Computed values

Compound, Space group, Method, Remark, Result
NaAgS (sodium silver sulfide), No. 70, DFT (PBE), -, unit cell volume (48 atoms) 1149 Å³
Sc3PbC (scandium lead carbide), No. 221, r2SCAN meta-GGA, -, conventional cell volume (Z = 1) 93.90 Å³
Cs3RbF4, I4/mmm, r2SCAN meta-GGA, -, volume of the unit cell (16 atoms) 417.1 Å³
C9H13Cl2CuN3, No. 2, r²SCAN+rVV10, -, unit-cell volume 555.5 Å³; number of formula units Z 2
V3Ru5CuGe, Cm, r2SCAN meta-GGA, -, cell volume V 263.6 Å³; number of formula units Z 2; volume per atom 13.18 Å³
Mn-Co compound MnCo7, No. 187, DFT-LDA, doubtful, unit cell volume 78.94 Å³; number of atoms in the cell 8; volume per atom 9.868 Å³
LuCl3 (lutetium chloride), No. 63, r²SCAN+rVV10, -, unit cell volume (16 atoms) 365.6 Å³
HfV3N4 (hafnium vanadium nitride), No. 123, r2SCAN meta-GGA, -, unit cell volume (Z = 1) 76.47 Å³; volume per atom 9.558 Å³
Ru-Co-Ag compound RuCo2Ag, No. 156, PET-OMat-S (machine-learned potential), -, unit-cell volume (4 atoms) 53.74 Å³
Ti-V-Au compound Ti2VAu, No. 40, r2SCAN meta-GGA, -, conventional cell volume 249.6 Å³; number of formula units Z 4
BaCuNiF7 (barium copper nickel fluoride), No. 5, r²SCAN+U, -, cell volume V (Z = 4) 508.8 Å³
Mn2AgSnSe4 (manganese silver tin selenide), No. 121, MACE-MPA-0 (machine-learned potential), -, unit cell volume (Z = 2) 446.5 Å³; volume per atom 27.90 Å³
SiGe3, R-3m, HSE06 hybrid DFT, -, unit cell volume (hexagonal axes) 532.0 Å³; number of atoms in the cell 24
Mg-Ag-In compound MgAg2In, No. 225, PET-OMat-S (machine-learned potential), -, unit-cell volume 307.9 Å³; number of atoms in the cell 16
Re2MoO9 (rhenium molybdenum oxide), No. 123, MACE-MPA-0 (machine-learned potential), -, cell volume (Z = 1) 166.1 Å³
La2Si2As2P3H, No. 4, r2SCAN meta-GGA, -, cell volume V (Z = 4) 851.2 Å³